When TaNb3Ni16Al4 [P-43m] is calculated with r2SCAN+rVV10, the conventional cell volume is 289.6 Å³ and the number of atoms in the cell is 24.